In2Al4N3As3 (P3m1), +1.5% shear strain between [0001] and [1-100]
functional: rSCAN
DOS near E_F (about ±0.4 eV): 0.070 states/eV per atom

Pr3OsO7 (Cmcm)
functional: r2SCAN
elastic modulus c44: 57.2 GPa
elastic modulus c55: 86.1 GPa
elastic modulus c66: 75.2 GPa

ScTiCu4Al2 (I41/amd)
functional: r2SCAN
shear modulus of elasticity: 65.1 GPa
Young's modulus: 168 GPa
Poisson ratio: 0.29
ρ: 5.96 g/cm³
incompressibility K: 133 GPa
elastic anisotropy index Aᵁ: 1.3

Ba2Fe3B5 (C2, no. 5)
functional: r2SCAN
number of 5p electrons per barium atom in filled states: 5.9
barium 5p band centre (filled states only, Fermi level at zero): -13.44 eV
number of 3d electrons per iron atom in filled states: 6.7
iron 3d band centre (filled states only, Fermi level at zero): -2.54 eV
number of 2p electrons per boron atom in filled states: 2.8
boron 2p band centre (filled states only, Fermi level at zero): -3.53 eV